Computed values

* Se1 Sr4 Te3 (#65): DFT (LDA) ΔE_f -1.85 eV/atom
* C6H4CdN4S2 (#11): r2SCAN+rVV10 and r2SCAN Fröhlich coupling constant α for electrons 6.94, average longitudinal optical (LO) phonon energy 22 meV
* Mo1 S5 Se3 W3 (#156), +1.6% strain along the [11-20] axis, no transverse cell relaxation: HSE06+D3(BJ) lowest optical-branch frequency at the BZ center (negative for an imaginary mode) 21.65 cm^-1
* Hg3 S2 Se1 (#36): r2SCAN+rVV10 solar absorptance of an opaque sample 73 %, fraction of daylight transmitted by a 10-nm-thick film 61 %, spectral extent of optical hyperbolicity 0.00 eV, average imaginary part of the interband relative permittivity (800–2500 nm) 3.3